compound & space group & case & method & remark & result \\
\hline
B2 PdLi & - & - & DFT-PBEsol & - & computed bandgap 0.00 eV \\
tetragonal Ti$_4$CuAl$_5$ & P4/mmm, No. 123 & - & EAM (force field) & - & bulk modulus 74 GPa \\
rock salt-type NaCl(110)–Bi(0001) interface & - & - & r²SCAN+rVV10 & - & separation between the metal and substrate slabs 2.96 Å \\
triclinic C$_{18}$H$_{24}$N$_6$O$_6$S$_2$ & P-1, No. 2 & - & r²SCAN+rVV10 & - & C 2p electron count per atom (filled states) 2.7; band center ε_2p − E$_{VBM}$ of occupied C states -4.59 eV; H 1s electron count per atom (filled states) 0.6; band center ε_1s − E$_{VBM}$ of occupied H states -6.64 eV; O 2p electron count per atom (filled states) 4.9; band center ε_2p − E$_{VBM}$ of occupied O states -3.46 eV \\
CuPt-ordered InAs$_{0.5}$P$_{0.5}$ & - & $\mathrm{V_{As}}$ defect, in the growth limit that most favours this defect & r²SCAN+rVV10 with HSE06 band edges & - & energy of formation for net charge +3 with the electron chemical potential at the VBM 1.76 eV; energy of formation for net charge +2 with the electron chemical potential at the VBM 2.03 eV; energy of formation for net charge +1 with the electron chemical potential at the VBM 1.48 eV; energy of formation for net charge 0 with the electron chemical potential at the VBM 2.06 eV; energy of formation for net charge -1 with the electron chemical potential at the VBM 2.68 eV; energy of formation for net charge -2 with the electron chemical potential at the VBM 4.05 eV \\
cubic Ra$_2$CrNpO$_6$ & Fm-3m, No. 225 & - & r²SCAN+U & - & E(VB) − E(VB−1) in the spin channel of the valence-band maximum 0.63 eV \\
orthorhombic BiCuTe$_2$ & Pnma, No. 62 & - & r²SCAN+rVV10 & - & electric field gradient V$_{zz}$ at Bi -26.3 ×10²¹ V/m²; Bi quadrupolar asymmetry parameter η$_Q$ 0.33; modulus of the bismuth nuclear quadrupole coupling e²Qq/h 268 MHz; maximum bismuth nuclear quadrupole resonance (NQR) frequency 44.3 MHz; electric field gradient V$_{zz}$ at Cu -0.52 ×10²¹ V/m²; Cu quadrupolar asymmetry parameter η$_Q$ 0.49 \\
monoclinic ordered Ba$_2$AuAs$_{0.5}$P$_{0.5}$ & P2/m, No. 10 & mobile electrons & r²SCAN with spin–orbit coupling & The undoped crystal's own electrons and holes change the coefficient by 10 μV/K or more up to 10¹⁸ per cm³ at 600 K and up to 10¹⁹ at 900 K, and the second set's often at heavier doping and lower temperature too. Those values hang on the gap, and on giving electrons and holes the same relaxation time. r2SCAN usually makes a gap too narrow. HSE06 gives these bands a gap of 0.93 eV & peak relaxation-time-normalized power factor at 300 K 6.7 ×10¹⁰ W/(m K² s); peak relaxation-time-normalized power factor at 600 K 19 ×10¹⁰ W/(m K² s); peak relaxation-time-normalized power factor at 900 K 31 ×10¹⁰ W/(m K² s) \\
CsAuH2 & R-3m & - & TASK & - & hole effective mass m$_h$* harmonically averaged over directions 1.448 m0 \\
orthorhombic Zn$_2$AlO$_2$N & Cmc2$_1$, No. 36 & $\mathrm{F_{O}}$ defect & hybrid DFT (HSE06) & - & (+/0) CTL above the VBM 3.26 eV; (+/0) CTL below the CBM 0.05 eV \\
tetragonal magnesium indium telluride (MgIn$_2$Te$_4$) & P-42m, No. 111 & - & r²SCAN+rVV10 & - & mean Bader atomic volume of magnesium 7.7 Å³; mean Bader atomic volume of indium 24.6 Å³; mean Bader atomic volume of tellurium 47.3 Å³ \\
orthorhombic ZrRhGe & Pnma, No. 62 & - & DFT (r2SCAN) & - & unscreened plasma frequency 2.94 eV; rms Fermi velocity ⟨v_F²⟩^(1/2) 3.03 ×10⁵ m/s; resistivity–mean free path product (ρλ) 17.9 ×10⁻¹⁶ Ω m²; plasma frequency along the direction where it is lowest 2.54 eV; maximum plasma frequency 3.29 eV; ρλ along the most favorable axis 15.3 ×10⁻¹⁶ Ω m² \\
tetragonal BaMg$_4$Ge$_2$ & P4$_2$/mnm, No. 136 & - & DFT (r2SCAN) & metallic, and in good metals electrons carry most of the heat & ratio of bulk to shear moduli (K/G) 1.48; longitudinal wave speed c$_L$ 4.86 km s⁻¹; shear sound velocity 2.90 km s⁻¹; Debye-averaged speed of sound 3.21 km s⁻¹; Debye temperature 330 K; minimum lattice contribution to the thermal conductivity 0.71 W/(m K) \\
rhombohedral sodium niobium oxide (NaNbO$_3$) & R-3, No. 148 & gap: HSE06, wavelength: 589, thickness: 500 & an independent-particle absorption spectrum (r²SCAN, shifted to HSE06's gap) & - & computed absorption onset offset E$_{onset}$ − E$_g$ 0.03 eV; refractive index n (λ = 589 nm) 2.00; birefringence (λ = 589 nm) 0.184 \\
monoclinic HfO2 & P21/c & Sn on Hf's site next to interstitial N & hybrid DFT (HSE06) & - & (3+/2+) CTL above the VBM 1.23 eV; (3+/2+) CTL below the CBM 4.46 eV; (2+/+) CTL above the VBM 2.00 eV; (2+/+) CTL below the CBM 3.69 eV; (+/0) CTL above the VBM 2.36 eV; (+/0) CTL below the CBM 3.33 eV \\
trigonal Li$_3$Sr$_2$NbP$_4$ & P-3m1, No. 164 & temperature: 900, bands: hse06, doping: 19 & r²SCAN's bands fitted to HSE06's (with spin-orbit coupling) & - & E$_g$ used (HSE06+SOC, < 0 for band overlap) 1.04 eV \\
orthorhombic V$_{15}$Nb & Cmmm, No. 65 & - & DFT-PBEsol & - & volume 13.3 Å³ per atom \\
BaCrCuAs2 & I-4m2 & - & hybrid DFT (HSE06) & - & computed bandgap 0.00 eV \\
tetragonal ordered Cs$_{0.5}$Rb$_{0.5}$Cu$_2$F$_6$ & I-4m2, No. 119 & - & r²SCAN+rVV10 & - & maximum atomic magnetic moment μ$_{max}$ 0.98 μ_B; μ$_{0M}$ 0.00 T \\
monoclinic YHfF$_7$ & P2$_1$, No. 4 & - & hybrid DFT (HSE06) & - & computed bandgap 9.18 eV \\
orthorhombic SrLaScO$_4$ & Cmc2$_1$, No. 36 & - & DFT (r2SCAN) & - & La 5d electron count per atom (filled states) 1.2; band center ε_5d − E$_{VBM}$ of occupied La states -2.02 eV; La 4f electron count per atom (filled states) 0.2; band center ε_4f − E$_{VBM}$ of occupied La states -1.29 eV; Sc 3d electron count per atom (filled states) 1.2; band center ε_3d − E$_{VBM}$ of occupied Sc states -2.19 eV \\
monoclinic K$_2$CdSiS$_3$Te & Cm, No. 8 & - & PET-MAD-S 1.6 (machine-learned potential) & - & volume 28.7 Å³ per atom \\
rock-salt lithium iodide (1 1 0) & - & 6.3-Å-thick slab & DFT (r2SCAN) & - & surface energy 0.26 J/m² \\
orthorhombic Rb$_3$CuSi$_4$ & Pmmn, No. 59 & - & DFT (r2SCAN) & - & electron effective mass m$_e$* along the c direction 0.31 m0; electron effective mass along a 0.77 m0; electron effective mass along b 0.98 m0 \\
double perovskite NiMnIn$_2$O$_6$ & - & - & Boltzmann equation in the hybrid HSE06 & without scattering by spins & κ$_{ph}$ anisotropy ratio (max/min, 300 K, HSE06-BTE) 1.32; LTC in the most thermally resistive direction at 300 K from the phonon Boltzmann equation at the HSE06 level 2.55 W/(m K); HSE06 lattice thermal conductivity κ$_{lat}$ at 300 K, averaged over x, y and z 2.96 W/(m K) \\
K2SnP2 & Ibam & - & r²SCAN+rVV10 & - & formation energy from the elements -0.47 eV atom⁻¹ \\
famatinite-type Cu$_3$AsSe$_4$ & - & shear strain of +1.5% between the [110] and [001] directions & r²SCAN+D4 & - & electronic DOS in a window of about ±0.2 eV centered on the Fermi energy 0.243 states/eV per atom; total energy per atom referenced to zero strain 0.550 meV per atom; τ 0.555 GPa \\
NaPd3Si2 & Imm2 & - & DFT (r2SCAN) & - & ρλ product along the least favorable axis 34.5 ×10⁻¹⁶ Ω m² \\
tetragonal AgAlSiSe$_4$ & I-4, No. 82 & - & r²SCAN+rVV10 & without LO-TO splitting & highest optical phonon frequency at Γ 421 cm^-1 \\
orthorhombic ZrAu$_6$Zn$_5$ & Cmmm, No. 65 & - & DFT (r2SCAN) & - & ρλ product along the least favorable axis 26.6 ×10⁻¹⁶ Ω m² \\
Hf$_5$Si$_3$(0001) on a Ru(0001) substrate & - & - & r²SCAN+rVV10 & - & work of separation 4.69 J/m²; minimum atom–atom distance between film and substrate 2.37 Å; contact potential difference -0.884 eV \\
orthorhombic BeGeAsP (0 1 1) & I2$_1$2$_1$2$_1$, No. 24 & top layer half a layer of As, then Be, from the bulk band edges & hybrid DFT (HSE06) & - & surface electron affinity (EA) 3.54 eV \\